HSE06+BSE predicts that CSe in Pnma has a binding energy of the lowest direct exciton of 2.555 eV and an energy of the lowest bright exciton of 2.126 eV.
r2SCAN gives Sc3Pd2Au2 in C2/m a permittivity at 633 nm (ε1) of -0.57 and a permittivity at 633 nm (ε2) of 13.
r2SCAN+rVV10 with HSE06 band edges gives P42/nmc ZrO2(100) on Ia-3 Dy2O3(110) (remark: 4f levels left out) a valence offset (film less substrate) of 0.06 eV and a conduction offset (film less substrate) of 0.26 eV.
r2SCAN with HSE06 band edges gives interstitial H in monoclinic fergusonite lutetium niobate a transition level above valence band (+1/-1) of 3.95 eV and a transition level below conduction band (+1/-1) of 1.27 eV.
r2SCAN predicts that Fe0.65Al0.2B0.15 amorphous alloy (remark: a learned potential made the glass) has a density of 6.32 g/cm³.
PBEsol gives BaSiN2 in I-42d a lowest optical phonon at the zone centre (negative if imaginary) of 82.76 cm⁻¹.
DD-r2SCANH with spin-orbit coupling gives MgGa2GeN4 in Pmn21 a computed band gap of 4.26 eV.
r2SCAN+rVV10 predicts that GdBi3O4Cl4 in Pmm2 has a bulk over shear modulus of 1.70, a longitudinal sound speed of 3.80 km/s, a transverse sound speed of 2.18 km/s, a mean sound speed of 2.42 km/s, a Debye temperature of 274 K and a minimum lattice thermal conductivity of 0.65 W/(m K).
r2SCAN predicts that Mg5Pd2AuIn2 in P4/mbm has a permittivity at 633 nm (ε1) of -23 and a permittivity at 633 nm (ε2) of 12.
r2SCAN gives MgInAlF6 in P312 a field gradient Vzz (Mg) of 0.77 ×10²¹ V/m², a field gradient's asymmetry (Mg) of 0.00, a quadrupole coupling size (Mg) of 3.72 MHz, a highest NQR line (Mg) of 1.12 MHz, a field gradient Vzz (In) of -3.16 ×10²¹ V/m² and a field gradient's asymmetry (In) of 0.00.
PBEsol gives BaZnCd in C2/m (remark: without LO-TO splitting) a highest zone-center phonon of 137 cm-1.
r2SCAN predicts that Ni2AlSi in Fm-3m has a logarithmic mean energy of the phonons that couple in r2SCAN of 18.2 meV, a London penetration depth without defects in r2SCAN of 34 nm, a coherence length without defects in r2SCAN of 3516 nm, a product of λ and the phonons' mean square energy in r2SCAN of 197 meV² and a depairing current density without defects of 2 MA/cm².
r2SCAN predicts that Gd2OsIrP2O2 in P-4m2 has a states at the Fermi level of 0.14 per eV per atom.
r2SCAN predicts that EuAg in Pnma has a field gradient Vzz (Eu) of 5.69 ×10²¹ V/m², a field gradient's asymmetry (Eu) of 0.62, a quadrupole coupling size (Eu) of 124 MHz, a highest NQR line (Eu) of 35.0 MHz, a field gradient Vzz (Ag) of 4.90 ×10²¹ V/m² and a field gradient's asymmetry (Ag) of 0.93.
r2SCAN gives Zr2Rh/InGaP2(001) an interface energy of -1.01 J/m².
r2SCAN+rVV10 predicts that La3ScSe4 in Cmmm has a field gradient Vzz (Sc) of -0.36 ×10²¹ V/m², a field gradient's asymmetry (Sc) of 0.01, a quadrupole coupling size (Sc) of 1.92 MHz and a highest NQR line (Sc) of 0.410 MHz.
r2SCAN predicts that the Nb2O2(Se2O5)(SeO3)2 (010) surface in Pc has a surface energy of 0.57 J/m2.
r2SCAN+rVV10 gives CaB2O(OH)6·2H2O in P-1 an energy above hull of 0.0 meV/atom, a cohesive energy of 4.59 eV/atom and a density of 2.11 g/cm³. In experiments on it, the density is 2 g/cm³ (pentahydroborite).
r2SCAN predicts that MnRh4Zn5 in C2/m has a states at the Fermi level of 0.21 per eV per atom.
r2SCAN+rVV10 gives La2PS in Pmmn a colour CIELAB (L*) of 53, a colour CIELAB (a*) of -8, a colour CIELAB (b*) of -9 and a colour CIELAB (C*) of 12.
r2SCAN gives MgZnS2 in P-4m2 (remark: signs depend on the cell's orientation) a Pockels coefficient (r13) of 0.94 pm/V and a Pockels coefficient (r51) of 0.70 pm/V.
r2SCAN+rVV10 shifted to the HSE06 gap gives Rb3CeBi2S6 in C2/m an onset of direct absorption at 1 per μm of 4.83 eV, a computed onset above band gap of 1.91 eV, an onset of direct absorption at 10 per μm of 5.02 eV, a direct absorption at 589 nm of 0.00 per μm and an efficiency of an ideal solar cell 0.5 μm thick by direct absorption of 1.5 %.
r2SCAN+rVV10 predicts that Sc2PuCl6 in C2/m has a sizes of spin moments (with spin-orbit coupling, Sc) of 0.48 μB and a sizes of spin moments (with spin-orbit coupling, Pu) of 4.99 μB.
r2SCAN+U+rVV10 predicts that TlMnScBr6 in P-31c has an energy above hull of 34 meV/atom, a density of 4.48 g/cm³ and a formation energy with spin-orbit coupling of -1.456 eV/atom.
PBEsol predicts that KTaN2 in I-42d has a bulk modulus of 57 GPa.
r2SCAN+rVV10 predicts that InCrS3 in P21/m has an energy above hull of 71 meV/atom, a cohesive energy of 3.97 eV/atom and a density of 4.35 g/cm³.
r2SCAN predicts that Sr4Zr3O10 in Pbca has an elastic constant (C11) of 229 GPa, an elastic constant (C12) of 100 GPa, an elastic constant (C13) of 108 GPa, an elastic constant (C22) of 229 GPa, an elastic constant (C23) of 93.5 GPa and an elastic constant (C33) of 233 GPa.
PBEsol predicts that MgPb3S4 in C2/m (+2% biaxial strain in the (001) plane, other dimensions held) has a hole mass (harmonic mean over directions) of 0.236 m_e, an energy relative to the unstrained cell of 7.721 meV/atom and a mean in-plane stress, positive in tension of 2.539 GPa.
r2SCAN predicts that TiTaN in P3m1 has a density of 10.52 g/cm³, an energy above competing phases of 42 meV/atom, a cohesive energy of 7.08 eV/atom and a states at Fermi level of 0.26 per eV per atom.
rev-vdW-DF2 predicts that Ti2InC in P63/mmc (+3.6% biaxial strain in the (10-10) plane, other dimensions held) has a density of states within about 0.2 eV of the Fermi level of 0.348 states/eV per atom.
r2SCAN predicts that strontium nitride hydride (Sr2NH) in R-3m has an energy above hull of 0.0 meV/atom, a cohesive energy of 3.44 eV/atom and a density of 3.99 g/cm³.
r2SCAN predicts that CaY3Co in C2/m has an electrons per atom (filled shells, Y 4d) of 2.1, a band centre from the Fermi level (filled shells, Y 4d) of -1.23 eV, an electrons per atom (filled shells, Co 3d) of 7.9 and a band centre from the Fermi level (filled shells, Co 3d) of -1.90 eV.